r2SCAN run on Sr2SeH2 (I4/mmm), +2.25% shear strain between [110] and [001] finished: lowest ω_opt(Γ) (< 0 if imaginary) = 94.03 cm⁻¹, relative permittivity εr (electronic contribution, averaged over directions) = 4.556, n∞ (orientational average) = 2.134
revTPSS run on SbTe5 (P2/m) (remark: doubtful: it includes the strain energy of another functional's geometry) finished: E_f = 0.00 eV atom⁻¹
r2SCAN run on U4Os7B6 (uranium osmium boride) (Im-3m) finished: shear modulus = 134 GPa, Young's modulus E = 342 GPa
r2SCAN + SOC run on Ba3VBS7 (Pnma) finished: hole-band spin splitting = 0.00 meV, valence-band spin-splitting coefficient α = 0.00 eV Å, spin splitting of the conduction band = 0.00 meV, coefficient α of the linear-in-k spin splitting in the conduction band = 0.00 eV Å
r2SCAN+rVV10 run on BaNiF6 (barium nickel fluoride) (R-3m) finished: mass density = 4.88 g/cm^3, energy relative to the most stable decomposition products = -177 meV atom⁻¹, cohesive energy = 4.34 eV atom⁻¹
r2SCAN run on ScLaAs2Te2 (Pmn2_1) finished: direction-averaged hole mass mh (harmonic mean) = 0.480 m_0, ΔH_mix relative to ScAsTe (Pnma) and LaAsTe (Pnma) = 16.32 meV atom⁻¹
r2SCAN+rVV10 run on RbAgGa2Br8 (rubidium silver gallium bromide) (P-3) finished: electric field gradient (EFG) Vzz at gallium nuclei = -0.34 ×10²¹ V/m², asymmetry parameter η of the Ga EFG tensor = 0.00, size of the Ga NMR quadrupolar coupling CQ = 1.40 MHz, Ga NQR frequency ν_NQR (highest line) = 0.700 MHz
r2SCAN + SOC run on Na2S4O6·2H2O (C2), valence-band holes finished: Seebeck coefficient at 600 K and a carrier concentration of 1e+18 cm⁻³ = 746 μV/K, Seebeck coefficient at 600 K and a carrier concentration of 1e+19 cm⁻³ = 548 μV/K, Seebeck coefficient at 600 K and a carrier concentration of 1e+20 cm⁻³ = 349 μV/K, Seebeck coefficient at 600 K and a carrier concentration of 1e+21 cm⁻³ = 148 μV/K
PET-OMAD-S+D3(BJ) (machine-learned potential) run on TiSiC2 (P6_3mc) finished: lowest ω_opt(Γ) (< 0 if imaginary) = 100.7 cm⁻¹, average lattice thermal conductivity at 300 K = 60.34 W/(m·K), phonon thermal conductivity perpendicular to the c-axis at 300 K = 76.68 W/(m·K), c-axis component of the lattice thermal conductivity tensor at 300 K = 27.64 W/(m·K), average lattice thermal conductivity of the isotopically pure crystal at 300 K = 64.08 W/(m·K)
r2SCAN run on Ba2IrO4 (I4/mmm), dilute B solute on O's site finished: solution energy at the solubility limit = 5.47 eV, solute-induced volume change = 8.7 Å³ per solute atom
r2SCAN run on LiCaRuGa3 intermetallic (R3m), +0.75% biaxial strain in the (0001) plane finished: calculated band-gap energy = 0.00 eV
r2SCAN run on HgAg2GeS4 (I-42m) finished: hole effective mass in the ab plane = 0.92 m_0, effective hole mass along the crystallographic c axis = 0.99 m_0
r2SCAN+U shifted to the HSE06 gap run on Ba2CoF6 (barium cobalt fluoride) (Cmce) finished: real part of the refractive index for E ∥ a at 589 nm = 1.52, n (E ∥ b, λ = 589 nm) = 1.54, c-axis refractive index at 589 nm = 1.54
r2SCAN+rVV10 with HSE06 band edges run on Sn(IO3)4 (P-1), interstitial Sn (remark: further charges may be stable) finished: spectral width of the emission at T = 300 K (e⁻ capture, initial q = +4) = 0.45 eV
HSE06 run on YIrAl2 (Cmcm) finished: lowest ω_opt(Γ) (< 0 if imaginary) = 100.5 cm⁻¹
r2SCAN run on Fe3Au2 intermetallic (I4/mmm) finished: bulk elastic modulus = 160 GPa